Calculated properties

monoclinic Hf2 Ni1 S4 [C2/m, #12]; r2SCAN meta-GGA; magnetization M 0.00 μB per atom
rhombohedral ordered Ba$_{0.75}$Sr$_{0.25}$Al$_{2}$ [R3m, #160]; r2SCAN meta-GGA; absorption cross section per unit volume of a small sphere in water from 400 to 700 nm 17 μm²/μm³; absorption cross section per unit volume of a small sphere in water from 700 to 1350 nm 4.7 μm²/μm³
tetragonal Ba3 Cu2 Zn1 [P4/mmm, #123]; r2SCAN meta-GGA; formation energy from the elements 0.03 eV per atom
orthorhombic Cr1 O2 (100) [Pnma, #62], top layer O, then Cr; r2SCAN meta-GGA; on-site magnetic moment μ of the outermost Cr atoms 1.59 Bohr magnetons
Ca2Pd6Ge [C2/m]; r2SCAN meta-GGA; second-order elastic constant C$_{44}$ 23.5 GPa; second-order elastic constant C$_{55}$ 42.4 GPa; second-order elastic constant C$_{66}$ 43.9 GPa; second-order elastic constant C$_{15}$ 4.9 GPa; second-order elastic constant C$_{25}$ -0.5 GPa; second-order elastic constant C$_{35}$ 2.6 GPa
orthorhombic La3 P1 S2 [Immm, #71]; r2SCAN+rVV10; DOS at the Fermi level 0.41 per eV per atom
tetragonal Cl6 In1 Np1 Rb1 [P4$_{2}$nm, #102]; r2SCAN+rVV10; cell volume per atom 36.1 Å³/atom
Cu2CdGeTe2Se2 [C2], V on Cu's site; r2SCAN+rVV10 with HSE06 band edges (remark: further charges may be stable); FWHM at 300 K of the luminescence from electron capture by a centre of charge +2 0.23 eV
tetragonal Ga6 Tb1 [P4/nbm, #125]; r2SCAN meta-GGA; CIELAB lightness L* 84; a* 2; CIE b* -2; CIE 1976 a,b chroma 3
lakargiite (CaZrO$_{3}$); r2SCANh; formation energy from the elements -3.62 eV per atom; vs experimental value: formation enthalpy -1766.9 kJ/mol (perovskite, 298.15 K)
Nb3Ru4Cu [I4/mmm], (100) surface, 8.8 Å film; HISS (remark: doubtful: it includes the strain energy of another functional's geometry); surface energy 2.95 J/m2
beta-Mg3As2 [P-3m1], Ge on As's site; r2SCAN+rVV10, against HSE06's band edges; ionisation energy of the defect's deepest level with respect to the closer band edge 0.04 eV; Ge acceptor level above the valence band maximum 0.04 eV